Simulation summary

cubic MoSI in F4̄3m
functional: r²SCAN with spin-orbit coupling
split-off energy Δ0 at the VBM in r²SCAN: 0.020 eV
valence-band-edge spin splitting calculated with r²SCAN: 1 meV
spin splitting at the bottom of the conduction band with the r2SCAN meta-GGA: 0.000 meV
Rashba coupling strength αR at the bottom of the conduction band in r2SCAN: 0.04 eV Å
valence-band-edge valley splitting calculated with r²SCAN: 0.000 meV